Calculated properties

Crystal; Symmetry; System; Functional; Remark; Surface formation energy [J/m²]
InGa₂AlP₄ (indium gallium aluminum phosphide); No. 156; (11-20) facet, 5.9 Å film; HSE06; -; 0.76
Fe₂Pd₃CuAl₆ intermetallic; No. 164; (0001) facet; r²SCAN; -; 1.50
Cu₃Po₄Ta (311); No. 215; -; r²SCAN; perhaps lowered by a distortion; 0.43
La₅O₇S₆V₃ (001); No. 59; outermost layer S, subsurface 2 La; r²SCAN; -; 0.72
WAs₂ (tungsten arsenide); No. 12; (010) facet, 8.2 Å film; LDA; doubtful: it includes the strain energy of another functional's geometry; 1.76
Hg2GeTe4; I-42m; (102) surface; r2SCAN+rVV10; -; 0.36
YTcB2; Pnma; (201) surface; r²SCAN; -; 2.34
S₂SnTeTl₂ (101); No. 62; -; r2SCAN+rVV10; -; 0.26